First-principles data

Crystal & Space group & Theory & Magnetic moment [μB per formula unit] \\
\hline
Pt₄Br₇F₉ & P2 & rev-vdW-DF2 & 0.00 \\